{"compound": "RhY5S4", "space_group": "I4/mmm, no. 139", "method": "DFT (r2SCAN)", "Y 4d contribution to N(EF) in states per eV per Y atom": 0.65, "Rh 4d contribution to N(EF) in states per eV per Rh atom": 0.24, "S 3p contribution to N(EF) in states per eV per S atom": 0.058}
{"compound": "Sr2In2Ga", "space_group": "C2/m", "method": "DFT (r2SCAN)", "interband ε2 averaged over 800–2500 nm": 21}
{"compound": "Nb3S5Se", "space_group": "P3m1, no. 156", "method": "DFT (PBEsol)", "remark": "doubtful: it includes the strain energy of another functional's geometry", "formation energy [eV atom⁻¹]": -1.14}
{"compound": "SnRhY4", "space_group": "C2/c, no. 15", "method": "DFT (r2SCAN)", "net magnetization [T]": 0.018}
{"compound": "PdRuMg4La2", "space_group": "Amm2, no. 38", "method": "DFT (r2SCAN)", "Vzz(Ru) [×10²¹ V/m²]": 12.6, "ruthenium electric field gradient (EFG) asymmetry parameter": 0.56, "Ru NQCC (absolute value) [MHz]": 140, "maximum ruthenium nuclear quadrupole resonance (NQR) frequency [MHz]": 39.9, "Vzz(Pd) [×10²¹ V/m²]": 12.1, "palladium electric field gradient (EFG) asymmetry parameter": 0.28}
{"compound": "CaSe2O5 (calcium diselenite)", "space_group": "Pbca, no. 61", "system": "N_O center, site 8c at 0.24 0.13 0.77", "method": "hybrid DFT (HSE06)", "acceptor ionization energy (0/−) [eV]": 1.74, "trap depth Ec − Et (0/−) [eV]": 3.16}
{"compound": "RhP3", "space_group": "Im-3", "system": "(100) surface, ending in half a plane of P over P and Rh", "method": "DFT (r2SCAN)", "displacement of surface phosphorus atoms away from the middle of the slab [angstrom]": -0.59}
{"compound": "YCuOSe", "space_group": "P4/nmm", "system": "at 5 GPa", "method": "DFT (PBEsol)", "lowest optical phonon frequency at Γ (imaginary shown as negative) [1/cm]": 77.61, "average ε∞": 8.187, "mean long-wavelength refractive index": 2.861, "birefringence n∥ − n⊥ relative to the optic axis": -0.225}
{"compound": "Cd3Cu9O16", "space_group": "P-4, no. 81", "method": "r²SCAN+U", "volumetric mass density [g/cc]": 6.65, "decomposition energy (negative if stable) [meV/atom]": 53}
{"compound": "RhTe2/1L-WSe2 contact", "method": "r²SCAN+rVV10", "Wad (unrelaxed) [J/m^2]": 0.318, "interlayer distance [angstrom]": 3.44, "contact work function [eV]": 5.18, "shift of the vacuum level caused by the 2D overlayer [eV]": -0.425}
{"compound": "Rh5Hf4Mg", "space_group": "P4/mmm, no. 123", "method": "DFT (r2SCAN)", "formation energy [eV atom⁻¹]": -0.88}
{"compound": "TmH3 (thulium trihydride)", "space_group": "P-3c1, no. 165", "method": "hybrid DFT (HSE06)", "Seebeck coefficient Sa of the undoped material at 300 K [uV/K]": 11, "Seebeck coefficient Sa of the undoped material at 600 K [uV/K]": 8, "Seebeck coefficient Sa of the undoped material at 900 K [uV/K]": 8, "Seebeck coefficient along c at zero doping and T = 300 K [uV/K]": 55, "Seebeck coefficient along c at zero doping and T = 600 K [uV/K]": 43, "Seebeck coefficient along c at zero doping and T = 900 K [uV/K]": 37}